According to r²SCAN, Nb5W4 (space group I4/mmm) has a bulk modulus B of 229 GPa.

At the r²SCAN level, Ba3In3Sn8 (space group Immm) shows a shortest In–Sn distance of 3.04 Å, a nearest-neighbour Sn–Sn distance of 3.06 Å, a nearest-neighbour In–In distance of 3.39 Å, a shortest Ba–In distance of 3.59 Å and a shortest Ba–Sn distance of 3.73 Å.

According to r²SCAN, Ho2Cu2O2SeS (space group P4mm) (remark: 4f levels left out) has an energy above the ground-state hull of 43 meV atom⁻¹ and a theoretical density of 8.03 g/cc.

According to r²SCAN shifted to the HSE06 gap, Ag4Cu6F19 (space group I23) has a n∞ of 2.63, a high-frequency relative permittivity of 6.90, a refractive index n (λ = 589 nm) of 1.36, a direct-transition absorption onset at α = 1 × 10⁴ cm⁻¹ of 0.80 eV, a calculated onset–gap separation (E_onset − E_gap) of 0.01 eV and a direct-transition absorption onset at α = 10 × 10⁴ cm⁻¹ of 0.82 eV.

At the r²SCAN+rVV10 level, amorphous 29Al2O3–36.1SiO2–34.8SrO (mol%) (remark: a learned potential made the glass) shows a Cahill-Pohl minimum thermal conductivity at 300 K of 0.99 W/mK, a glass-limit thermal conductivity from Cahill's formula for T ≫ ΘD of 1.1 W/mK, a longitudinal sound velocity vl of 5.62 km s⁻¹ and a transverse sound velocity of 3.05 km s⁻¹.

At the r²SCAN level, TiSnGeO6 (space group P-31c) shows a Ti 3d PDOS per atom integrated over occupied states of 1.9, a mean energy of the filled titanium 3d states measured from the valence band edge of -3.19 eV, a Sn 5s PDOS per atom integrated over occupied states of 0.6, a mean energy of the filled tin 5s states measured from the valence band edge of -6.79 eV, a Sn 5p PDOS per atom integrated over occupied states of 0.9 and a mean energy of the filled tin 5p states measured from the valence band edge of -4.25 eV.

According to r²SCAN, TiAu2Zn2 (space group Cmcm) has a mean Bader basin volume V_Bader of Ti of 10.3 Å3, a mean Bader basin volume V_Bader of Au of 21.2 Å3 and a mean Bader basin volume V_Bader of Zn of 13.3 Å3.

According to GAM, a neutral Cr interstitial in Ta4Cr2C3 (space group P3m1) (36-atom cell, from the pure elements) (remark: doubtful: it includes the strain energy of another functional's geometry) has an energy of formation of 4.73 eV.

At the r²SCAN+D3 level, brucite Mg(OH)2 (space group P-3m1) shows a cell length a of 3.130 Å and a unit-cell parameter c of 4.603 Å. In experiments on it, a = 3.13, c = 4.74 Å (brucite).

According to r²SCAN, KScS2 (space group R-3m) has an energy above the ground-state hull of 0.0 meV atom⁻¹, a cohesive energy Ec of 4.73 eV per atom and a theoretical density of 2.68 g/cc.

According to r²SCAN, LaMg3Zn2 (space group C2/m) has an unscreened Drude plasma frequency ħω_p of 4.04 eV, a smallest principal value of unscreened ħω_p of 3.30 eV, a lowest bulk plasmon energy of 11.57 eV, a plasmonic quality factor −ε1/ε2 at 633 nm of 0.38, a solar absorptance αs (opaque) of 33 % and a T_vis of a 10 nm film of 24 %.

At the PBE0 level, Lu2HfO5 (space group Cmcm) shows a static dielectric constant κ of 10.7.